First-principles data

Formula; Symmetry; Case; Theory; Result
Bi₃InSe₆; No. 11; -; r²SCAN+rVV10; "effective hole mass for density of states calculations 1.6 m0; 300 K effective density of valence-band states N_V 5e+19 cm⁻³; splitting of the top two valence bands 0.09 eV"
La₂MgPd₃As₄; No. 115; -; r²SCAN; "abs. cross section per particle volume (small sphere in water, 400–700 nm) 14 μm²/μm³; abs. cross section per particle volume (small sphere in water, 700–1350 nm) 7.7 μm²/μm³"
YScO₂S; No. 99; -; r²SCAN; "Y root mean square displacement (1D RMSD) at 298 K 0.074 Å; Sc root mean square displacement (1D RMSD) at 298 K 0.070 Å; O root mean square displacement (1D RMSD) at 298 K 0.080 Å; S root mean square displacement (1D RMSD) at 298 K 0.097 Å"
orthorhombic Sb₂Se₃ (100)/SnSe (010) (Cmcm) stack; -; -; r²SCAN+rVV10 with HSE06 band edges; "VBM of Sb₂Se₃ relative to SnSe -1.05 eV; CBM of Sb₂Se₃ relative to SnSe -0.20 eV"
TaPd2; Immm; (051) surface; r²SCAN+rVV10; work function Φ 4.7 eV
Ca₃Mo₂Si₄O₁₄; No. 15; -; r²SCAN+U; "E_above_hull 71 meV per atom; calculated density 3.84 g cm⁻³"
Fm-3m Na2S(111) on F-43m GaAs(110), fit 3; -; -; r²SCAN+rVV10 with HSE06 band edges; "VBM of Na₂S relative to GaAs -0.0941 eV; CBM of Na₂S relative to GaAs 2.19 eV"
C18H12N2NiS2; P21/c; -; r²SCAN+rVV10; "first-neighbor distance r(H–C) 1.08 Å; first-neighbor distance r(N–C) 1.32 Å; NN C–C separation 1.37 Å; first-neighbor distance r(C–S) 1.74 Å; first-neighbor distance r(N–Ni) 2.04 Å"
Sr₃Nb₄O₁₂; No. 204; -; r²SCAN; density of states at the Fermi energy 0.20 per eV per atom
MgRuRhSi; No. 216; -; r²SCAN; "occupation n_4d per Ru atom 7.8; barycentre of the filled part of the Ru 4d band referenced to the Fermi energy -2.14 eV; occupation n_4d per Rh atom 8.6; barycentre of the filled part of the Rh 4d band referenced to the Fermi energy -2.78 eV; occupation n_3p per Si atom 2.9; barycentre of the filled part of the Si 3p band referenced to the Fermi energy -4.31 eV"
CeMgZn₂; No. 225; -; r²SCAN; "abs. cross section per particle volume (small sphere in water, 400–700 nm) 19 μm²/μm³; abs. cross section per particle volume (small sphere in water, 700–1350 nm) 3.9 μm²/μm³"
Pd6Al2P; P-62m; -; r²SCAN; "avg. Bader charge (Pd) -0.62 e; avg. Bader charge (Al) 1.84 e; avg. Bader charge (P) 0.00 e"